First-principles data

r2SCAN+U gives a Li interstitial in La18Ni12O41 (Cm, #8) (remark: may include the filling of a band) a binding energy (BE) of one additional Li atom of 0.88 eV and an insertion voltage for a single Li atom of 0.88 V.